Within PBEsol+DMFT, TaNbTiN3 [No. 38] is found to have a linear specific heat coefficient γ of 8.916 mJ/(mol K²).
HoRu2Si2 [No. 139] was studied in PBEsol+DMFT, where its linear specific heat coefficient γ equals 5.605 mJ/(mol K²).